{"compound": "Au₅Cu₃", "space_group": "I4mm", "method": "SCAN+rVV10", "atomic volume [Å^3/atom]": 15}
{"compound": "Ba2OTe", "space_group": "P4/nmm", "method": "MACE-MPA-0 (machine-learned potential)", "lowest optical-branch frequency at the BZ center (negative for an imaginary mode) [cm⁻¹]": 37.18}
{"compound": "AgHg2GaS4", "space_group": "I-42m", "system": "interstitial S", "method": "r2SCAN, against HSE06's band edges", "donor depth below E_c [eV]": 0.63, "depth of the defect's deepest level from the nearer band edge [eV]": 0.56}
{"compound": "SrCaZnAs₂(010) slab", "space_group": "Cmc2₁", "system": "8.2 Å thin film", "method": "PBEsol", "E_surf [J m⁻²]": 0.8}
{"compound": "InGa₅Bi₆", "space_group": "P3m1", "system": "at a pressure of 4 GPa", "method": "r²SCAN", "lowest optical-branch frequency at the BZ center (negative for an imaginary mode) [cm⁻¹]": 17.13}
{"compound": "ZnIn₂PbCl₆", "space_group": "R3", "method": "HSE06", "average electron effective mass [mₑ]": 0.42}
{"compound": "amorphous Hf44Zr32Al16Ta8 oxide", "method": "r2SCAN+rVV10", "remark": "a learned potential made the glass", "density [g/cm³]": 7.29}
{"compound": "ilmenite-type zinc metagermanate", "space_group": "R-3", "method": "r²SCAN", "Fröhlich coupling constant α_h": 4.1, "dimensionless Fröhlich coupling strength for conduction electrons": 1.2}